Ga2 Ir1 O6 [Pnnm, no. 58]
functional: LDA
near-Fermi-level density of states (DOS, window half-width ≈ 0.4 eV): 0.465 states/eV per atom

L1₂-ordered Pt3Ag, Au atom occupying a Pt lattice site (Au_Pt), 1 in 24
functional: r²SCAN+SOC
near-Fermi-level density of states (DOS, window half-width ≈ 0.4 eV): 0.848 states/eV per atom

As1 Ca1 F1 Rh1 [P4/nmm, no. 129]
functional: HSE06
near-Fermi-level density of states (DOS, window half-width ≈ 0.4 eV): 0.382 states/eV per atom

Al2 Ru3 W1 [P4/mmm, no. 123]
functional: LDA
near-Fermi-level density of states (DOS, window half-width ≈ 0.4 eV): 0.539 states/eV per atom

TaRhP [Pnma]
functional: r²SCAN+SOC
near-Fermi-level density of states (DOS, window half-width ≈ 0.4 eV): 0.541 states/eV per atom

C1 N1 Nb2 [Amm2, no. 38]
functional: HSE06
near-Fermi-level density of states (DOS, window half-width ≈ 0.4 eV): 0.268 states/eV per atom

Al5 Cu1 Mn4 [P4/mmm, no. 123], neutral Cu vacancy defect (v_Cu), 40-atom cell
functional: N12
near-Fermi-level density of states (DOS, window half-width ≈ 0.4 eV): 0.580 states/eV per atom
degree of spin polarisation around EF: -29.48 %
net spin magnetisation per cell: 36.16 μB
maximum atom-resolved spin moment: 2.309 μB

FeIr2 [C2/c], neutral C interstitial, 48-atom cell
functional: PBEsol
near-Fermi-level density of states (DOS, window half-width ≈ 0.4 eV): 1.125 states/eV per atom
net spin magnetisation per cell: 0.000 μB
maximum atom-resolved spin moment: 1.943 μB